Calculated properties

Compound  Space group  Case  Functional  As solution enthalpy [eV]  Solution enthalpy ΔH<sub>sol</sub> of As at the solid solubility limit [eV]  As impurity relaxation volume Ω<sub>rel</sub> [Å³]
CoGe<sub>2</sub>  Cmce  isolated As impurity  r2SCAN  -0.15  0.16  0.6